rhombohedral RhZr2Se6 (R-3)
functional: r2SCAN meta-GGA
Se p-orbital weight at the Fermi level EF: 68 %